{"formula": "Cu₂HgSnSe₃S(221) slab", "sg": "#8", "case": "slab: large", "xc": "the study of adsorption in HSE06+D4 (starting from r2SCAN+rVV10's structures)", "remark": "on one of two sides that nearly tie", "HSE06+D4 adsorption energy of hydrogen [eV]": -0.18}
{"formula": "Mo₂SeS₃(112̄0) slab", "sg": "#156", "xc": "the study of adsorption in HSE06+D4 (starting from r2SCAN+rVV10's structures)", "HSE06+D4 adsorption energy of hydrogen [eV]": -0.87}